r²SCAN predicts that AgIO3 in I4/m has a magnetic moment per formula unit of 0.00 μB.
revTPSS predicts that MoMn3 in Immm (remark: doubtful; another spin order may be lower) has a net magnetic moment of 7.60 μB/formula unit.